First-principles data

[r2SCAN+rVV10] monoclinic Cl8K4Tl3 (space group C2/m): density of states at the Fermi level with spin-orbit coupling = 0.50 per eV per atom